Computed values

Task: estimate the r²SCAN+rVV10 result for C6H4Cl2N2NiS in Pmma.
Answer: magnon bandwidth 30 meV and fastest magnon speed 3.6 km/s